Crystal	Symmetry	Method	Computed energy gap for one spin direction [eV]
CaRu$_{3}$O$_{12}$	R3c, No. 161	HSE	3.83
Ba$_{3}$Fe$_{2}$ZrO$_{9}$	P$\bar{3}$m1, No. 164	HSE	2.58
Ca$_{6}$Ga$_{2}$O	P2$_{1}$/c, No. 14	HSE	0.84
Mn$_{6}$(P$_{3}$O$_{10}$)(P$_{2}$O$_{7}$)$_{2}$	P2$_{1}$/m, No. 11	HSE	7.08
CsCr$_{3}$F$_{9}$	P6/mmm, No. 191	HSE	8.77
SrAg2NiCl8	P2/m	HSE	3.63
PtV3O9	C2/c	HSE	2.83
CuMn$_{4}$PaS$_{8}$	R3m, No. 160	HSE	2.26
Sr$_{3}$CoMn$_{2}$O$_{9}$	C2/m, No. 12	HSE	2.14
La3PN5	I4/mcm	HSE	2.88
NaAg$_{2}$MnBr$_{6}$	R3, No. 146	HSE	3.74
K$_{2}$PaNpTe$_{4}$	P2/m, No. 10	HSE	2.31